DFT results

When orthorhombic PuAl₂Si₂ (space group Imma) is calculated with DFT (r2SCAN), the imaginary part of the interband dielectric function at 3 eV is 22 and the imaginary part of the interband dielectric function at 5 eV is 11. We ran r²SCAN+U on monoclinic Ba₂MnTaO₆ (space group C2/c) and found that its principal component of the electric field gradient at the barium site is 2.98 ×10²¹ V/m², its (V_xx − V_yy)/V_zz at the Ba site is 0.94, its modulus of the barium nuclear quadrupole coupling e²Qq/h is 17.0 MHz, its Ba NQR frequency ν_NQR (highest line) is 9.68 MHz, its principal component of the electric field gradient at the manganese site is -3.82 ×10²¹ V/m² and its (V_xx − V_yy)/V_zz at the Mn site is 0.38. We ran r²SCAN+rVV10 on monoclinic Sr₂AgSb₂ (space group C2/m) and found that its reflectivity at 450 nm is 42 %, its reflectivity at 550 nm is 45 %, its reflectivity at 633 nm is 44 % and its reflectivity at 650 nm is 43 %. When Au substituting for Zn in La2Zn2In3 (space group P21/m) (1 in 8) is calculated with DFT (r2SCAN), the unit-cell parameter a is 4.728 Å, the lattice parameter b is 7.452 Å, the length of lattice vector c is 10.51 Å, the average distance from the dopant site to its 5 nearest neighbors is 2.826 Å and the relative variation of the volume per atom is 0.434 %. When orthorhombic YZr₂Ru (space group Immm) is calculated with DFT (r2SCAN), the perceptual lightness L* is 79, the a* value is -1, the yellowness (b*) is 2 and the CIELAB chroma C* is 2. When monoclinic BiMgSe₂I (space group C2/m) is calculated with r²SCAN+rVV10, the average volume per atom is 28.0 Å3/atom. We ran DFT (r2SCAN) on the (11-20) surface of Cs2S2O6 (space group P63mc) (ending in O over CsSO) and found that its offset of occupied surface levels above the VB edge is 0.28 eV and its directionally averaged tensile surface stress is 0.0 N/m. When tetragonal GdPaRu₂ (space group P4/mmm) is calculated with DFT (r2SCAN), the perceptual lightness L* is 77, the a* value is 0.00, the yellowness (b*) is -2 and the CIELAB chroma C* is 2. When tetragonal pentatungsten trisilicide (+0.8% (110) biaxial strain) is calculated with SevenNet-l3i5 (machine-learned potential), the average volume per atom is 14.7 Å3/atom. When trigonal Rb₂EuF₆ (space group P3̄m1) is calculated with DFT (r2SCAN), the mean Rb Bader volume is 25.1 Å^3, the mean Eu Bader volume is 13.8 Å^3 and the mean F Bader volume is 16.2 Å^3. When monoclinic Sr₅Te₃SSe (space group Cm) is calculated with SevenNet-0 (machine-learned potential), the Voigt–Reuss–Hill shear modulus is 18.22 GPa, the Hill-averaged Young's modulus is 46.47 GPa, the maximum phonon frequency at Γ (simulation cell) is 178.8 1/cm, the mixing energy relative to Sr₅S₄Se and Sr₅Te₄Se in the C2/m structure is 15.98 meV per atom, the ν_VRH is 0.276 and the longitudinal acoustic velocity (polycrystalline average) is 3.630 km/s. We ran DFT (r2SCAN) on Sc3Zr (space group Imm2) and found that its elastic modulus c44 is 37.5 GPa, its elastic modulus c55 is 39.1 GPa and its elastic modulus c66 is 37.4 GPa. When hexagonal Sc₃Pd₃Ge₂Si (space group P6̄2m) is calculated with DFT (r2SCAN), the average net Bader charge per Sc atom is 1.60 e, the average net Bader charge per Pd atom is -0.87 e, the average net Bader charge per Ge atom is -1.07 e and the average net Bader charge per Si atom is -0.04 e. We ran SCAN+rVV10 on the (001) orthorhombic Sc₂SbS surface (space group Pnma) (film 19.6 angstroms in thickness) and found that its electronic DOS in a window of about ±0.2 eV centered on the Fermi energy is 0.688 states/eV per atom. We ran DFT (r2SCAN) on orthorhombic Ag₂TaSbO₆ (space group Imm2) and found that its volumetric mass density is 7.35 g/cm^3 and its cohesive energy E_c is 5.00 eV/atom. We ran PBEsol+SOC on tetragonal Pd₄Au₃In (space group I4/mmm) and found that its TCR at 300 K is 0.35 % per K, its 77 K resistivity is 1.1 uOhm cm, its electrical resistivity ρ at 300 K of a 8 nm wire oriented along the most favourable of the three axes is 34 uOhm cm, its current-weighted carrier mean free path ℓ (300 K) is 43 nm, its transport relaxation time τ_tr (Drude model, 300 K) is 56 fs and its electronic thermal conductivity from the Wiedemann–Franz law at 300 K is 130 W/(m K). When tetragonal TiNb₂Ru₃ (space group P4/mmm) is calculated with HSE12s, the average volume per atom is 15.0 Å3/atom. We ran r²SCAN+SOC on holes in the valence band of monoclinic magnesium metaborate (space group C2/c) and found that its peak relaxation-time-normalized power factor at 300 K is 26 ×10¹⁰ W/(m K² s), its peak relaxation-time-normalized power factor at 600 K is 34 ×10¹⁰ W/(m K² s) and its peak relaxation-time-normalized power factor at 900 K is 37 ×10¹⁰ W/(m K² s). When monoclinic BaRhPdBi₂ (space group P2₁/m) is calculated with r²SCAN+rVV10, the average volume per atom is 25.3 Å3/atom. We ran DFT (r2SCAN) on Ho3Ir (space group Pnma) and found that its average net Bader charge per Ho atom is 0.97 e and its average net Bader charge per Ir atom is -2.90 e. We ran DFT (r2SCAN) on a dilute Al solute in hexagonal ZrP (space group P63/mmc) (remark: it replaces Zr) and found that its enthalpy of dissolution per solute atom at saturation is 1.27 eV and its ΔV is -3.6 Å³ per solute atom. When monoclinic Ca₂NiIrO₆ (space group C2/m) is calculated with r²SCAN+U, the electron band mass is 2.40 m_e. When La2TcO5 (space group I4/m) is calculated with DFT (r2SCAN), the electron band mass is 7.50 m_e. We ran DFT (r2SCAN) on monoclinic Mg₂Ir₂Si (space group C2/c) and found that its imaginary part of the interband dielectric function at 0.5 eV is 57, its imaginary part of the interband dielectric function at 0.75 eV is 41, its imaginary part of the interband dielectric function at 1 eV is 45, its imaginary part of the interband dielectric function at 1.25 eV is 27, its imaginary part of the interband dielectric function at 1.5 eV is 19 and its imaginary part of the interband dielectric function at 2 eV is 14.